With HSE06, we obtain for K3Y3Sb4 (space group #220) a calculated minimum direct energy gap of 1.44 eV.

With PBEsol, we obtain for zinc-blende CdSe (space group F-43m) a calculated direct band gap of 0.445 eV. In the lab, CdSe (F-43m) shows a band gap of 1.7 eV (sphalerite, 300 K, direct).

Calculations on Hf3TiB8 (space group #191) with MS2 (remark: doubtful: it includes the strain energy of another functional's geometry) yield an alloy formation enthalpy from the P6/mmm parent compounds TiB2 and HfB2 of 14.28 meV/atom.

Calculations on Heusler YPd2Sn with LAK yield a calculated bandgap of 0.00 eV. As measured, it has a band gap of 0 eV (D0_3 (BiF3 type), a metal, no gap).